Calculated properties

ordered Mg$_{0.5}$Cd$_{0.25}$Zn$_{0.25}$Se [P$\bar{4}$m2, tetragonal] was studied in DFT (r2SCAN), where its formation energy equals -1.12 eV per atom.
Within DFT (r2SCAN), BaHfO$_{7}$Si$_{2}$ [C2, monoclinic] is found to have a calculated band gap of 5.48 eV.
ClO$_{3}$SbTe [Pnma, orthorhombic] was studied in r2SCAN+rVV10, where its energy above hull equals 0.0 meV/atom, its cohesive energy equals 3.79 eV/atom, its density equals 5.08 g/cm³ and its formation energy with spin-orbit coupling equals -1.246 eV/atom.
GaO$_{6}$SbSr$_{2}$ [R$\bar{3}$, rhombohedral] was studied in r2SCAN+rVV10, where its formation energy equals -2.55 eV per atom.
Within DFT (r2SCAN), CuMoPt$_{6}$ [P4/mmm, tetragonal] is found to have a plasma frequency of 3.82 eV, a rms Fermi velocity of 3.63 ×10⁵ m/s, a resistivity times mean free path of 13.7 ×10⁻¹⁶ Ω m², a lowest plasma frequency of 3.45 eV, a highest plasma frequency of 3.99 eV and a resistivity times mean free path along best axis of 12.8 ×10⁻¹⁶ Ω m².
Within DFT (PBEsol), PdPtSb$_{2}$Yb$_{2}$ [P$\bar{4}$m2, tetragonal] (remark: doubtful) is found to have an elastic constant C13 of 64.97 GPa.
SrAu2Te2 [I41/amd] was studied in r2SCAN+rVV10, where its nearest neighbours (Au–Te) equals 2.59 Å and its nearest neighbours (Sr–Te) equals 3.32 Å.
Zr on Sn's site in Zr3Sn2Se8 [C2/m] was studied in r2SCAN+rVV10 with HSE06 band edges (remark: further charges may be stable), where its transition level above valence band (+2/+1) equals 0.89 eV, its transition level below conduction band (+2/+1) equals 0.01 eV, its transition level above valence band (+1/0) equals 0.90 eV and its transition level below conduction band (+1/0) equals 0.00 eV.
Within DFT (r2SCAN), Al$_{5}$MnZr [P4/mmm, tetragonal] is found to have a calculated band gap of 0.00 eV.
Within DFT (r2SCAN), F$_{7}$SiY [P2$_{1}$, monoclinic] (remark: without LO-TO splitting) is found to have a highest zone-center phonon of 744 cm⁻¹.
Within r2SCAN+rVV10, a ZnPdF$_{6}$(01$\bar{1}$2) (R$\bar{3}$)/zinc sulfide (110) (F$\bar{4}$3m) stack is found to have a work of separation of 0.648 J/m², a shortest distance across of 2.01 Å and an interface dipole of 1.40 eV.
O vacancy in Ba2CaTeO6 [Fm-3m] was studied in hybrid DFT (HSE06) (remark: further charges may be stable), where its transition level above valence band (+2/+1) equals 2.22 eV, its transition level below conduction band (+2/+1) equals 3.00 eV, its transition level above valence band (+1/0) equals 2.32 eV and its transition level below conduction band (+1/0) equals 2.90 eV.
Within r2SCAN with HSE06 band edges, a H interstitial defect ($\mathrm{H_{i}}$) in CaFNSr [R3m, rhombohedral] (at the defect's most favorable μ limit) (remark: further charges may be stable) is found to have a formation energy with Fermi level at valence band top (charge +1) of -1.18 eV and a formation energy with Fermi level at valence band top (charge -1) of 2.55 eV.
a LaPt$_{2}$/β-Ga$_{2}$O$_{3}$(100) Schottky junction was studied in r2SCAN with HSE06 band edges (remark: this method failed its lab check), where its electron barrier equals 0.19 eV and its hole barrier equals 4.00 eV.
Within DFT-LDA, Mg6LaHf [P4/mmm] is found to have a formation energy of 0.05 eV per atom.
Sr2ZnTeO6 [C2/m] was studied in DFT (r2SCAN), where its energy above hull equals 6 meV/atom, its cohesive energy equals 4.67 eV/atom, its density equals 6.13 g/cm³ and its formation energy with spin-orbit coupling equals -2.224 eV/atom.